DFT results

- LaAlO3 glass, germanium dopant on an aluminum site (GeAl), mean of the individual site values: HSE06 (remark: this method failed its lab check; a learned potential made the glass) transition level above valence band (+1/0) 4.43 eV, transition level below conduction band (+1/0) 0.84 eV, transition level above valence band (0/-1) 2.78 eV, transition level below conduction band (0/-1) 2.49 eV, transition level above valence band (+1/-1) 3.61 eV, transition level below conduction band (+1/-1) 1.66 eV
- cubic YbNi4Au (F-43m), (110) facet, a half-occupied layer of Ni termination above YbNi2Au: r2SCAN tensile surface stress averaged over directions 1.5 N/m
- trigonal LiMgAlF6 (P321), T/K = 300: r2SCAN lattice thermal conductivity (a) 5.8 W/(m K), lattice thermal conductivity (b) 5.8 W/(m K), lattice thermal conductivity (c) 5.8 W/(m K)
- rhombohedral FrSbO3 (R-3): r²SCAN+rVV10 shifted to the HSE06 gap refractive index at long wavelengths 1.75, electronic permittivity 3.05, refractive index at 589 nm 1.78, birefringence at long wavelengths 0.006, birefringence at 589 nm 0.007, Abbe number 38
- wurtzite GaN (P63mc), tungsten interstitial (W_i): DD-RSH-CAM (remark: further charges may be stable) zero phonon line (hole capture at charge +2) 1.84 eV, emission width at 300 K (hole capture at charge +2) 0.57 eV
- HgFeBrF4 (C2/m): r²SCAN+U+rVV10 volume 19 Å³/atom
- rhombohedral MgHfZr2 (R-3m): r2SCAN states at the Fermi level 1.05 per eV per atom
- Sr2Mn3As2O2 (I4/mmm): r2SCAN elastic constant (C11) 157 GPa, elastic constant (C12) 51.2 GPa, elastic constant (C13) 33.7 GPa, elastic constant (C33) 97.7 GPa, elastic constant (C44) 49.1 GPa, elastic constant (C66) 62.8 GPa
- orthorhombic ScTiPt2 (Pmma): r2SCAN mean Bader basin volume (Sc) 10.4 Å³, mean Bader basin volume (Ti) 9.5 Å³, mean Bader basin volume (Pt) 23.2 Å³
- orthorhombic YVO2(SeO3)2 (Aem2): r2SCAN field gradient Vzz (Y) -1.86 ×10²¹ V/m², field gradient's asymmetry (Y) 0.33, field gradient Vzz (V) -4.54 ×10²¹ V/m², field gradient's asymmetry (V) 0.77, quadrupole coupling size (V) 5.71 MHz, highest NQR line (V) 1.15 MHz
- tetragonal Sr2Pd3ZnGe4 (P-4m2): r2SCAN unscreened plasma energy of free electrons 5.03 eV, least unscreened plasma energy over polarisations 3.64 eV, lowest plasmon 13.03 eV, plasmonic quality −ε1/ε2 at 633 nm 0.78, sunlight absorbed by an opaque piece 35 %, daylight through a 10 nm film 42 %
- Y3Si5ON9 (Pbcm): r2SCAN mean electron effective mass 1.10 m_e
- orthorhombic BeCdSe2 (Pna21), (100) facet, 16.8 Å thick film: r2SCAN surface energy 0.4 J/m2
- orthorhombic Sc2AgSi3 (Fmmm): r2SCAN bulk modulus 103 GPa
- tetragonal TiAu2 (I4/mmm), (110) facet, TiAu2 termination above TiAu2: r2SCAN tensile surface stress averaged over directions 2.4 N/m
- T2-phase Ta5GeB2: r2SCAN mean on site force constant (Ta) 304 N/m, mean on site force constant (Ge) 242 N/m, mean on site force constant (B) 173 N/m